| Compound | Space group | Method | Remark | Result |
|---|---|---|---|---|
| monoclinic BaZrAsPO8 | Cm | PET-OMAD-S+D3(BJ) (machine-learned potential) | - | unit cell volume (24 atoms) 359.2 Å³ |
| Ruddlesden–Popper Ba3Sn2O7 | - | PET-OMat-S (machine-learned potential) | - | unit cell volume (24 atoms) 386.3 Å³ |
| orthorhombic Fe2V4O13 | Fmmm | PBE+U | - | unit cell volume (Z = 4) 947.0 Å³; volume per atom 12.46 Å³ |
| orthorhombic PuCoC2 | Amm2 | PBEsol | - | unit cell volume (8 atoms) 93.69 Å³; volume per atom 11.71 Å³ |
| cubic MnFe3 | Pm-3m | PBEsol | doubtful | unit cell volume 39.85 Å³; number of formula units Z 1; volume per atom 9.964 Å³ |
| monoclinic TiCoNi4Al8 | P2/m | PBEsol | - | unit cell volume (14 atoms) 188.9 Å³; volume per atom 13.49 Å³ |
| hexagonal Y2B2Cl | P63/mmc | r2SCAN+rVV10 | - | unit cell volume (10 atoms) 155.4 Å³ |
| trigonal AlIn3O4F4 | P3m1 | r2SCAN | - | unit cell volume 171.3 Å³; number of atoms in the cell 12 |
| monoclinic HgCd3Se4 | C2/m | r2SCAN | - | unit cell volume 442.7 Å³; number of atoms in the cell 16; volume per atom 27.67 Å³ |
| monoclinic HfTaPt10 | C2/m | HSEsol | - | unit cell volume 366.1 Å³; number of formula units Z 2 |
| cubic PuIn3 | Pm-3m | r2SCAN | - | unit cell volume 99.20 Å³; number of atoms in the cell 4 |
| tetragonal Sc4CAs2 | I4/mmm | PBEsol | - | unit cell volume (Z = 2) 254.1 Å³; volume per atom 18.15 Å³ |
| trigonal BaCaZn2Ag2 | P-3m1 | PET-OMAD-S (machine-learned potential) | - | unit cell volume (6 atoms) 146.7 Å³; volume per atom 24.44 Å³ |
| orthorhombic YRuIn | Pnma | r2SCAN | - | unit cell volume 253.2 Å³; number of atoms in the cell 12 |
| monoclinic Pb3SnSeTe2S | C2 | HSE06 | - | unit cell volume (Z = 4) 1002 Å³ |
| CsCl-type HgMn | Pm-3m | PET-OMat-S (machine-learned potential) | - | unit cell volume (2 atoms) 36.97 Å³; volume per atom 18.48 Å³ |
| tetragonal IrBi4I2 | I4/m | r2SCAN+rVV10 | - | unit cell volume (28 atoms) 974.4 Å³; volume per atom 34.80 Å³ |
| trigonal TiMo2Si2C5 | P3m1 | LDA | - | unit cell volume (10 atoms) 114.3 Å³ |
| rhombohedral Li2GeMoS6 | R3 | PBEsol | - | unit cell volume (hexagonal axes, 30 atoms) 561.1 Å³; volume per atom 18.70 Å³ |
| rhombohedral InGaZnO4 | R3m | r2SCAN | - | unit cell volume (hexagonal axes, Z = 3) 246.2 Å³; volume per atom 11.72 Å³ |
| rhombohedral PtSnO2 | R-3m | r2SCAN | - | unit cell volume (hexagonal axes, Z = 3) 176.2 Å³ |
| tetragonal Sr2ZnN2 | I4/mmm | r2SCAN | - | unit cell volume (10 atoms) 189.6 Å³ |
| orthorhombic Ga2Al2N3As | Cmm2 | PBEsol | - | unit cell volume (16 atoms) 214.2 Å³ |
| cubic Mn8N | Fm-3m | PBEsol | doubtful | unit cell volume (36 atoms) 363.1 Å³; volume per atom 10.09 Å³ |
| TiSe2 | C2/m | HSE06 | - | unit cell volume 607.1 Å³; number of formula units Z 8 |
| monoclinic In2Te3 | C2/m | HSE06+D3 | - | unit cell volume (20 atoms) 725.0 Å³ |
| Zr2VGe6 | C222 | SG4 | - | unit cell volume 296.7 Å³; number of atoms in the cell 18 |
| orthorhombic V4FeMo3 | Fmmm | PBEsol | - | unit cell volume 429.4 Å³; number of formula units Z 4; volume per atom 13.42 Å³ |
| tetragonal Mg2OTe | P4/nmm | r2SCAN | - | unit cell volume 140.6 Å³; number of atoms in the cell 8 |
| orthorhombic Ta3B4 | Immm | PBEsol | - | unit cell volume 143.0 Å³; number of formula units Z 2; volume per atom 10.22 Å³ |
| Pt4FeZn3 | I4/mmm | SevenNet-l3i5 (machine-learned potential) | - | unit cell volume 231.3 Å³; number of formula units Z 2 |
| monoclinic NbTe2 | C2/m | vdW-DF3-opt2 | - | unit cell volume (Z = 4) 314.2 Å³ |